formula; space group; method; Re ε_r at 633 nm wavelength; imaginary part of the dielectric function at 633 nm
Ca1 Ru4 Y5; P4/mmm; r²SCAN; -2.3; 13
Cd2 Li1 Pt1; Fm-3m; r²SCAN; -14; 5.5
Nb1 Sb1; Cmcm; r²SCAN; 6.3; 23
Ta3Nb2Al; Cmmm; r²SCAN; 0.37; 32
CaMg2Ni; Cmcm; r²SCAN; -10; 15
Ga1 Nb2 Ru3; Cmmm; r²SCAN; 21; 25
Se5 Sr1 Y4; C2/m; r2SCAN+rVV10; -4.2; 2.6
As1 Pd1 Rh1; F-43m; r²SCAN; -5.5; 14
Np2AmO6; P-3m1; r2SCAN+U; 4.7; 2.9
Li12 Mg3 Si4; I-43d; r²SCAN; 13; 24
Cu3 In1 La2 Sn4; P-4m2; r²SCAN; 2.1; 24
C1 Pd1 Ti3; I4/mcm; r²SCAN; 5.5; 16
Sc2TiRu2; Cmmm; r²SCAN; 9.4; 28
Al1 C1 La1 Y2; P4/mmm; r²SCAN; 6.1; 18
La12Ni6Zn; Im-3; r²SCAN; -7.7; 17
Mn3 Rh1 Sc2 Si4; P-4m2; r²SCAN; 2.4; 20
YCuP2; Fmm2; r²SCAN; 10; 11
Pd6 Si1 Zn5; Immm; r²SCAN; -7.5; 8.0
Pd1 Pu1 Ru1 U1; F-43m; r²SCAN; -0.94; 46
Al10 Hf1 Ru2; Cmcm; r²SCAN; 6.3; 26
Mn; Cmcm; r²SCAN; 3.2; 11
Ir1 Rh2 Zr3; Cmmm; r²SCAN; -4.7; 10
Au1 Pd6 Sb1; P4/mmm; r²SCAN; -8.6; 19
N1 P2 V6; C2/m; r²SCAN; -1.0; 26